[r2SCAN] orthorhombic Sr-Pd-Sn compound Sr2Pd2Sn (Fdd2): −ε_1/ε_2 at 633 nm = 0.43, solar absorptivity of the opaque material = 43 %, luminous transmittance of a 10 nm thick film = 36 %, width of the energy range where the principal components of Re ε differ in sign = 0.00 eV, mean ε2 over 800–2500 nm (interband only, no Drude term) = 38
[r2SCAN] trigonal La2Au2SnGe (lanthanum gold tin germanide) (P3m1): −ε_1/ε_2 at 633 nm = 0.09, solar absorptivity of the opaque material = 45 %, luminous transmittance of a 10 nm thick film = 29 %, width of the energy range where the principal components of Re ε differ in sign = 0.00 eV, mean ε2 over 800–2500 nm (interband only, no Drude term) = 25